First-principles data

Calculations on MgRh₂Al in Fm3̄m, no. 225 with DFT-r2SCAN yield a mean Bader charge (Mg) of 1.60 e, a mean Bader charge (Rh) of -1.74 e and a mean Bader charge (Al) of 1.87 e.

With r2SCAN with HSE06 band edges, we obtain for the VH₂/AlN(0001) contact (remark: this method failed its lab check) an electron barrier of 1.55 eV and a hole barrier of 4.06 eV.

With r2SCAN+rVV10 with HSE06 band edges, we obtain for Zn_Te in ordered Mg₀.₅Zn₀.₅Te in I4̄2d, no. 122 an emission width at 300 K (electron capture at charge +1) of 0.43 eV.

With DFT-r2SCAN, we obtain for MnPd₅Ga in P4/mmm, no. 123 a largest spin moment within a sphere of 4.18 μB.

Calculations on Ca₂SnSe₄ in Pbam, no. 55 with r2SCAN+rVV10 yield a volume of 25.9 Å³ per atom.

With r2SCAN+U, we obtain for NiPtIrO₆ in P3̄1c, no. 163 a site moments (Ni) of -1.65 μB, a site moments (Pt) of 0.12 μB, a site moments (Ir) of 0.94 μB and a site moments (O) of 0.18 μB.

With DFT-r2SCAN, we obtain for TaPd in P4/nmm, no. 129 a highest mode slope of 1.4 cm-1/GPa, a highest mode Gruneisen parameter of 1.51, a least Gruneisen parameter of modes from 50 cm-1 of 1.51 and a bulk modulus of 220 GPa.

With SevenNet-0 (machine-learned potential), we obtain for CuAu₂NiIn in P3m1, no. 156 a volume of 18.0 Å³ per atom.